First-principles data

Crystal  Space group  Theory  Result
AgSr₂LiO₄  P4/mmm  r²SCAN+D4  unit cell volume 109.8 Å³; number of atoms in the cell 8
MnCo2ZnAl4  R-3m  DFT (r2SCAN)  unit cell volume (hexagonal axes, Z = 3) 304.8 Å³
HfCu₂S₃  P2₁/m  r²SCAN+rVV10  unit cell volume (12 atoms) 228.5 Å³
Ag₂BaS₂  I4/mmm  DFT (r2SCAN)  unit cell volume (Z = 2) 227.6 Å³
InBN₂  P6̄m2  rVV10  unit cell volume 59.97 Å³; number of atoms in the cell 4
ordered SrCaMgSbAs₀.₅P₀.₅  Cm  hybrid DFT (HSE06)  unit cell volume 574.1 Å³; number of atoms in the cell 20
ZnSc₂O₄  R3m  TM  unit cell volume (hexagonal axes) 260.4 Å³; number of formula units Z 3
zinc-blende ZnS  -  BLYP  unit cell volume 170.2 Å³; number of formula units Z 4
Zn₃BeS₂Se₂  Cmm2  DFT (r2SCAN)  unit cell volume (16 atoms) 314.8 Å³
CrBaF₆  R3̄m  r²SCAN+rVV10  unit cell volume (hexagonal axes, 24 atoms) 325.9 Å³
Pt₃Pd  Pm3̄m  DFT (PBE)  unit cell volume 61.97 Å³; number of formula units Z 1
Cd5Li4  I4/mmm  DFT (PBEsol)  unit cell volume 336.0 Å³; number of formula units Z 2
Ni₃Co₃FeMn  P4̄m2  PET-OMat-S (machine-learned potential)  unit cell volume (8 atoms) 88.81 Å³; volume per atom 11.10 Å³
ZnBe₂Cd₂Te₅  R3m  DFT (r2SCAN)  unit cell volume (hexagonal axes, Z = 3) 861.3 Å³
NbGaSi  Cmcm  hybrid DFT (HSE06)  unit cell volume 183.5 Å³; number of atoms in the cell 12
Au₂Ba₂SiAs  P6̄m2  DFT (r2SCAN)  unit cell volume 164.9 Å³; number of formula units Z 1; volume per atom 27.49 Å³